Calculated properties

We ran r²SCAN on MoAs (space group P63/mmc) and found that its conventional cell volume is 64.67 Å³ and its number of atoms in the cell is 4.
When V2ZrMoSi4 (space group Pmm2, #25) is calculated with GGA-PBEsol, the conventional cell volume is 115.9 Å³, the number of atoms in the cell is 8 and the volume per atom is 14.49 Å³.
We ran r2SCAN+rVV10 on C8H9BrF3NO (space group P1) and found that its conventional cell volume is 459.5 Å³ and its number of formula units Z is 2.
We ran r²SCAN on CuNbO3 (space group C2) and found that its conventional cell volume (Z = 8) is 560.0 Å³.
When Co2Cr (space group Pnma, #62) is calculated with r²SCAN, the conventional cell volume (12 atoms) is 123.6 Å³ and the volume per atom is 10.30 Å³.
We ran r²SCAN on NiGaSn (space group R-3m) and found that its conventional cell volume (hexagonal axes, Z = 6) is 311.0 Å³.
When Sr2Pd5Pt5 (space group Pmmm) is calculated with r²SCAN, the conventional cell volume (12 atoms) is 222.2 Å³.
When Co2O3 (space group R-3c) is calculated with PBE+U, the conventional cell volume (hexagonal axes) is 262.2 Å³, the number of formula units Z is 6 and the volume per atom is 8.740 Å³.